crystal & space group & case & theory & remark & result \\
\hline
ordered Cd₀.₈Zn₀.₂S & R3m & - & HSE06+D3 & - & calculated band gap 2.28 eV \\
tantalum titanium carbide (TaTi₅C₃) & P31m & - & GFN1-xTB (tight binding) & without LO-TO splitting & highest zone-center phonon frequency 606 cm-1 \\
Cu₂GeSTe₃Zn & Cm & - & r²SCAN+rVV10 & - & bulk modulus 63 GPa \\
CuInW2O8 & C2/c & - & r2SCAN & - & mean on site force constant (Cu) 67 N/m; mean on site force constant (In) 239 N/m; mean on site force constant (W) 701 N/m; mean on site force constant (O) 245 N/m \\
AsBaMgSbSr & Cmc2₁ & - & r²SCAN+rVV10 & - & rms displacement at 298 K (Ba, a) 0.098 Å; rms displacement at 298 K (Ba, b) 0.126 Å; rms displacement at 298 K (Ba, c) 0.096 Å; rms displacement at 298 K (Sr, a) 0.111 Å; rms displacement at 298 K (Sr, b) 0.108 Å; rms displacement at 298 K (Sr, c) 0.119 Å \\
Al₄As₃GaN₂ & I4̄m2 & - & PET-MAD-S 1.6 (machine-learned potential) & - & formation energy -0.61 eV/atom \\
wurtzite BeO & P63mc & B on Be's site next to a vacancy of O & PBE0 & B_Be–v_O(-5) can rearrange into a lower defect; B_Be–v_O(-5) is lower with its parts further apart; some electrons of B_Be–v_O(-5) may be the host's own; B_Be–v_O(-5) may not be converged; B_Be–v_O can rearrange into a lower defect & binding energy (positive if they attract) (B_Be(-3) + v_O(-2) → B_Be–v_O(-5)) 0.56 eV \\
yttrium telluride (Y₂Te) & C2/m & - & r²SCAN+rVV10 & - & formation energy -1.03 eV/atom \\